Pd4CuAl3 (P4/mmm) was studied in r²SCAN, where its reflectance (450 nm) equals 42 %, its reflectance (550 nm) equals 61 %, its reflectance (633 nm) equals 72 % and its reflectance (650 nm) equals 73 %. Within r²SCAN, Al₄Ta₂Ca (I4/mmm) is found to have a reflectance (450 nm) of 45 %, a reflectance (550 nm) of 51 %, a reflectance (633 nm) of 50 % and a reflectance (650 nm) of 50 %.